DFT results

monoclinic GeNbTe6 (No. 12) by r2SCAN+D4 → energy cost of exfoliation per unit area (ΔE_exf) 18.3 meV Å⁻², exfoliation energy excluding the vdW contribution 5.99 meV Å⁻²
orthorhombic PdPTe (No. 60) by r2SCAN+rVV10 → energy cost of exfoliation per unit area (ΔE_exf) 27.7 meV Å⁻², energy cost per atom of exfoliating a layer 87 meV per atom, monolayer ionization potential 5.41 eV
1T-platinum diselenide (No. 164) by r2SCAN+D4 → energy cost of exfoliation per unit area (ΔE_exf) 19.8 meV Å⁻²
monoclinic SnTeSe (No. 12) by r2SCAN+rVV10 → energy cost of exfoliation per unit area (ΔE_exf) 17.7 meV Å⁻², energy cost per atom of exfoliating a layer 81 meV per atom, monolayer ionization potential 5.47 eV